Simulation summary

At the DFT-LDA level, K2TaRuO6 [Fm-3m] shows a net moment per formula unit of 0.00 μB.
At the r²SCAN+rVV10 level, CaCs<sub>2</sub>Te<sub>2</sub> [Ibam, #72] shows a net moment per formula unit of 0.00 μB.
At the r²SCAN+rVV10 level, Cd<sub>7</sub>HgTe<sub>8</sub> [F-43m, #216] shows a net moment per formula unit of 0.00 μB.
At the r²SCAN+rVV10 level, K3GdBr3Cl3 [P21] (remark: the magnetic order is undecided) shows a net moment per formula unit of 7.0 μB.
According to DFT (PBEsol), Ba<sub>2</sub>Cl<sub>2</sub>NNa [P-3m1, #164] has a net moment per formula unit of 0.00 μB.
At the HSE06+D3 level, Cu<sub>2</sub>OsTeTi<sub>8</sub> [Pmmm, #47] shows a net moment per formula unit of 0.00 μB.
According to r²SCANh, Al<sub>15</sub>As<sub>8</sub>Bi<sub>8</sub>Rh [C2, #5] has a net moment per formula unit of 0.00 μB.
At the WC level, NpN [Fm-3m] (remark: another spin order may be lower) shows a net moment per formula unit of 2.79 μB.
At the HSE06 hybrid DFT level, O<sub>6</sub>Sc<sub>2</sub>U [P4<sub>2</sub>/mnm, #136] shows a net moment per formula unit of 0.00 μB.
At the r²SCAN+rVV10 level, digallium pentatelluride [I4/m, #87] shows a net moment per formula unit of 0.00 μB.
At the HSE06 hybrid DFT level, Cr2Pt3 [I4/mmm] (remark: doubtful: it relaxed to a cell whose proportions differ from the given one's by over 8%; another spin order may be lower) shows a net moment per formula unit of 7.43 μB.
According to r²SCAN+D4, antimony sulfochloride [Pna2<sub>1</sub>, #33] has a net moment per formula unit of 0.00 μB.
At the DFT (PBE) level, Co<sub>3</sub>F<sub>4</sub>O<sub>2</sub> [Pmn2<sub>1</sub>, #31] (remark: not the ground state) shows a net moment per formula unit of 6.93 μB.
According to r²SCAN+rVV10, CdGeNa<sub>2</sub>S<sub>4</sub> [Pc, #7] has a net moment per formula unit of 0.00 μB.
At the r2SCAN meta-GGA level, CoMn<sub>5</sub>Pt<sub>6</sub> [Cmmm, #65] (remark: another spin order may be lower) shows a net moment per formula unit of 23.83 μB.
According to DFT (PBEsol), AlNb<sub>2</sub>O<sub>6</sub> [P4<sub>2</sub>/mnm, #136] has a net moment per formula unit of 0.00 μB.